Simulation summary

r2SCAN run on L12 AlNi3 finished: total magnetic moment = 0.89 μB per formula unit